| crystal | space group | theory | remark | total magnetic moment [μB per formula unit] |
|---|---|---|---|---|
| GaSiAsP2 | No. 62 | r²SCAN | - | 0.00 |
| HgS2 | No. 61 | HSE06 | - | 0.00 |
| Ba2HgO2Cl2 | No. 64 | r²SCAN | - | 0.00 |
| Tl2HgInO4 | P4/mmm | r²SCAN | - | 0.00 |
| ReSnS2Se2 | No. 164 | LDA | another spin order may be lower | 0.62 |
| NaCa2YPb2 | No. 115 | r²SCAN | - | 0.00 |
| Ca2TiRuO6 | No. 14 | r²SCAN | - | 2.0 |
| TiRh | No. 123 | LAK | in its own antiferromagnetic order | 0.00 |